Simulation summary

With r2SCAN+rVV10, we obtain for CsLiZrCl6 (space group P-31c, No. 163) a ⟨q_Bader⟩(Cs) of 0.90 e, a ⟨q_Bader⟩(Li) of 0.91 e, a ⟨q_Bader⟩(Zr) of 2.47 e and a ⟨q_Bader⟩(Cl) of -0.71 e.